First-principles data

NbTaCSi (space group #25)
functional: GGA-PBEsol
unit cell volume: 56.90 Å³
number of formula units Z: 1

AgAlCl4 (space group C2/m)
functional: PBE+D3(BJ)
cell volume V (12 atoms): 268.1 Å³
volume per atom: 22.34 Å³

magnesium hafnium bismuth nitride Mg15Hf48BiN16 (space group #42)
functional: r²SCAN
cell volume V (Z = 4): 5686 Å³

BaLu2Ag3 intermetallic (space group #123)
functional: mBEEF
cell volume V (Z = 1): 151.1 Å³
volume per atom: 25.18 Å³

Ge5Si (space group #44)
functional: PET-MAD-S 1.6 (machine-learned potential)
unit-cell volume: 268.8 Å³
number of atoms in the cell: 12

NbTi3Si3Ge (space group Pm)
functional: PET-OMAD-S (machine-learned potential)
unit-cell volume: 118.9 Å³
number of atoms in the cell: 8

CoIrGeSi (space group #31)
functional: GGA-PBEsol
unit cell volume (8 atoms): 107.4 Å³

ZrTi2N3I3 (space group #59)
functional: GGA-PBE
unit-cell volume (Z = 2): 449.1 Å³

gallium aluminum arsenide Ga2AlAs3 (space group #156)
functional: GGA-PBEsol
volume of the conventional unit cell (6 atoms): 139.7 Å³
volume per atom: 23.28 Å³

beta-Ge3N4
functional: r²SCAN
volume of the conventional unit cell (Z = 2): 173.7 Å³

Sn3Si3C2 (space group Pmm2)
functional: MACE-MPA-0 (machine-learned potential)
remark: doubtful: it relaxed to a cell whose proportions differ from the given one's by over 8%
unit cell volume: 157.1 Å³
number of atoms in the cell: 8

zirconium nitride Zr4N5 (space group #12)
functional: r2SCAN+rVV10
unit cell volume (Z = 2): 236.3 Å³